Calculated properties

compound	symmetry	method	density of states within about 0.4 eV of the Fermi level [states/eV per atom]
tetragonal TiCrMn	I4mm	LDA	0.687